revTPSS gives zirconium cobalt arsenide (Zr₂CoAs₂) (No. 194) (remark: other calculations of this phase find no net moment) a magnetic moment per formula unit of 0.69 μB.
r2SCAN gives zinc tungsten oxide (ZnW₂O₅) (No. 156) a magnetic moment per formula unit of 0.00 μB.
r2SCAN gives manganese iron boride (Mn₂FeB₄) (No. 71) a magnetic moment per formula unit of 7.33 μB.
HSE06 predicts that KAg(CN)₂ (No. 163) has a magnetic moment per formula unit of 0.00 μB.
r2SCAN predicts that nickel beryllium boride (NiBeB) (No. 62) has a magnetic moment per formula unit of 0.00 μB.
WC gives Co₃Ni₂ intermetallic (No. 12) (remark: another spin order may be lower) a magnetic moment per formula unit of 6.17 μB.
LDA+SOC gives VFe3 (I4/mmm) (remark: doubtful; another spin order may be lower) a magnetic moment per formula unit of 5.31 μB.
r2SCAN gives cesium hydrogen sulfate (No. 1) a magnetic moment per formula unit of 0.00 μB.